When Zr2SnTiO8 (space group I-42m) is calculated with r2SCAN+rVV10, the cell volume is 262.3 Å³ and the number of atoms in the cell is 24. We ran r2SCAN on MgSc2S (space group R3m) and found that its cell volume (hexagonal axes) is 262.2 Å³ and its number of atoms in the cell is 12. When PbAu (space group P6_3/mmc) is calculated with WC, the cell volume is 99.79 Å³, the number of atoms in the cell is 4 and the volume per atom is 24.95 Å³. When In2MgSe2S2 (space group Imma) is calculated with r2SCAN+rVV10, the cell volume (28 atoms) is 662.5 Å³ and the volume per atom is 23.66 Å³. We ran PET-OMat-S (machine-learned potential) on TiMoC (space group P3m1) and found that its cell volume is 38.06 Å³, its number of atoms in the cell is 3 and its volume per atom is 12.69 Å³. We ran r2SCAN on KNa2Nb2O4 (space group R-3m) and found that its cell volume (hexagonal axes, Z = 3) is 360.2 Å³ and its volume per atom is 13.34 Å³. We ran optB86b-vdW on NiIrZrCd (space group F-43m) and found that its cell volume is 261.8 Å³ and its number of atoms in the cell is 16. When calcium peroxide (CaO2) (space group Cmcm) is calculated with OFR2, the cell volume (Z = 4) is 164.2 Å³ and the volume per atom is 13.68 Å³.